Computed values

* rhombohedral Au2Ba3PtSb3 [R32], keeping the Ba3PtAu2As3 lattice: r2SCAN meta-GGA lowest optical phonon at the zone centre (negative if imaginary) 28.54 cm⁻¹
* monoclinic AgBr6NaV [C2]: r2SCAN+U+rVV10 energy above hull 44 meV/atom, density 4.39 g/cm³